DFT results

Compound; Space group; Method; Remark; Result
BeCdS2; I-42d; r2SCAN; -; "density ρ 4.04 g cm⁻³; E_compound − E_competing phases 36 meV per atom; cohesive energy Ec 3.67 eV/atom"
VCu7La8O24; Pm-3m; r2SCAN+U; -; "density ρ 7.18 g cm⁻³; E_compound − E_competing phases 70 meV per atom; density of states at the Fermi energy 0.09 per eV per atom"
WCu4O5; I-4; r2SCAN+U; -; "density ρ 6.06 g cm⁻³; E_compound − E_competing phases 107 meV per atom"
Al4Be2Fe; Cmmm; r2SCAN; -; "density ρ 3.38 g cm⁻³; cohesive energy Ec 3.89 eV/atom; density of states at the Fermi energy 0.172 per eV per atom"
InAg3F6; R-3c; r2SCAN; elastically unstable; density ρ 5.83 g cm⁻³
TaNbIr; Cmmm; r2SCAN; -; "density ρ 15.52 g cm⁻³; E_compound − E_competing phases -21 meV per atom; cohesive energy Ec 7.75 eV/atom; density of states at the Fermi energy 0.70 per eV per atom"
Ta4Sr3O12; Im-3; r2SCAN; -; "density ρ 7.68 g cm⁻³; E_compound − E_competing phases 25 meV per atom; cohesive energy Ec 6.95 eV/atom; density of states at the Fermi energy 0.18 per eV per atom"
Be3SrO4; P-62c; r2SCAN; -; "density ρ 3.65 g cm⁻³; E_compound − E_competing phases -10 meV per atom; cohesive energy Ec 6.06 eV/atom"